DFT results

r2SCAN run on GaAuV4N2 (P-6m2, #187) finished: resistivity times mean free path along worst axis = 37.3 ×10⁻¹⁶ Ω m², spin polarisation of current = 0.0 %
r2SCAN run on ordered Ta2.5Nb0.5C2 (C2/m, #12) finished: resistivity times mean free path along worst axis = 37.0 ×10⁻¹⁶ Ω m²
r2SCAN run on Ag3Cu5 (P4/mmm, #123) finished: resistivity times mean free path along worst axis = 9.00 ×10⁻¹⁶ Ω m²
r2SCAN run on Pd2IrTa (Amm2, #38) finished: resistivity times mean free path along worst axis = 43.9 ×10⁻¹⁶ Ω m²
r2SCAN run on AlZn11Mg (C2/m, #12) finished: resistivity times mean free path along worst axis = 13.3 ×10⁻¹⁶ Ω m²
r2SCAN run on InRhHfMg (P4mm, #99) finished: resistivity times mean free path along worst axis = 27.7 ×10⁻¹⁶ Ω m², spin polarisation of current = -1 %
r2SCAN run on ordered Ba0.5Ca0.5Ga2 (Imm2, #44) finished: resistivity times mean free path along worst axis = 58.6 ×10⁻¹⁶ Ω m²
r2SCAN run on In2Zn2Au3 (C2/m, #12) finished: resistivity times mean free path along worst axis = 13.4 ×10⁻¹⁶ Ω m²
r2SCAN run on Al2PtNi (P4/mmm, #123) finished: resistivity times mean free path along worst axis = 8.78 ×10⁻¹⁶ Ω m²
r2SCAN run on Am4Cu4K2S9 (C2/m, #12) finished: resistivity times mean free path along worst axis = 117 ×10⁻¹⁶ Ω m², spin polarisation of current = 100 %
r2SCAN run on Ag2LaF6 (C2/m, #12) finished: resistivity times mean free path along worst axis = 227 ×10⁻¹⁶ Ω m², spin polarisation of current = -100 %
r2SCAN run on CuCo2Hf3 (Cmmm, #65) finished: resistivity times mean free path along worst axis = 17.8 ×10⁻¹⁶ Ω m², spin polarisation of current = 64 %